We ran DFT (r2SCAN) on Sr2CaMoO6 (P21/c) and found that its B0 is 126 GPa.